Simulation summary

We ran hybrid DFT (HSE06) on CaLa9Cr5Ti5O30 in P1 and found that its computed least direct gap is 1.75 eV.
When La2TcO6 in P21/c is calculated with hybrid DFT (HSE06), the computed least direct gap is 1.53 eV.
When SrCe₄S₈ in C2/m, No. 12 is calculated with hybrid DFT (HSE06), the computed least direct gap is 1.11 eV.
When Ag2TeSe2S in Cc is calculated with hybrid DFT (HSE06), the computed least direct gap is 1.10 eV, the computed band gap with spin-orbit coupling is 0.92 eV and the computed least direct gap with spin-orbit coupling is 0.96 eV.
When Cu2ZrTe2Se in C2/m is calculated with hybrid DFT (HSE06), the computed least direct gap is 0.57 eV, the computed band gap with spin-orbit coupling is 0.18 eV and the computed least direct gap with spin-orbit coupling is 0.50 eV.
When Li₄Fe₃Sn₂V₃O₁₆ in P1, No. 1 is calculated with r2SCAN+U, the computed least direct gap is 0.83 eV and the computed band gap with spin-orbit coupling is 0.83 eV.
We ran hybrid DFT (HSE06) on La₂CoFeO₆ in R-3, No. 148 and found that its computed least direct gap is 3.50 eV.
When Na₂Zn₃(SeO₃)₄ in C2/c, No. 15 is calculated with hybrid DFT (HSE06), the computed least direct gap is 5.33 eV.
When Zr₂CoRhSb₂ in Pm, No. 6 is calculated with DFT (r2SCAN), the computed least direct gap is 1.11 eV and the computed band gap with spin-orbit coupling is 0.99 eV.
When Li5Zn2Ni3In5O15 in Cmcm is calculated with hybrid DFT (HSE06), the computed least direct gap is 2.89 eV.
We ran hybrid DFT (HSE06) on titanium nitride fluoride in Pmmn, No. 59 and found that its computed least direct gap is 1.73 eV.
We ran hybrid DFT (HSE06) on IrIn2Ga in I41/amd and found that its computed least direct gap is 0.74 eV, its computed band gap with spin-orbit coupling is 0.73 eV and its computed least direct gap with spin-orbit coupling is 0.79 eV.
When Ac(CN₂)F in Cmcm, No. 63 is calculated with hybrid DFT (HSE06), the computed least direct gap is 4.39 eV, the computed band gap with spin-orbit coupling is 4.37 eV and the computed least direct gap with spin-orbit coupling is 4.37 eV.
When Cs₂AgVSe₄ in Fddd, No. 70 is calculated with hybrid DFT (HSE06), the computed least direct gap is 2.23 eV and the computed band gap with spin-orbit coupling is 2.00 eV.
When NiAu₃O₆ in R-3m, No. 166 is calculated with r2SCAN+U, the computed least direct gap is 1.12 eV and the computed band gap with spin-orbit coupling is 1.03 eV.
As measured, AlPO4 (phase not stated) has an optical gap of 8.1 eV. We ran hybrid DFT (HSE06) on AlPO4 in I-4 and found that its computed least direct gap is 7.64 eV and its computed band gap with spin-orbit coupling is 7.64 eV.